Simulation summary

TaCu2RbTe4 (Ama2) by r2SCAN+rVV10 → unit cell volume 987.2 Å³, number of formula units Z 4, volume per atom 30.85 Å³
AlIrOsTi (F-43m) by PET-OMAD-S (machine-learned potential) → unit cell volume 222.3 Å³, number of atoms in the cell 16
Sn4PtCs (I4/mcm) by DFT-r2SCAN → unit cell volume 783.4 Å³, number of formula units Z 4, volume per atom 32.64 Å³
In3Sc2YSe6 (C2/m) by vdW-DF-cx → cell volume 622.9 Å³, number of formula units Z 2, volume per atom 25.96 Å³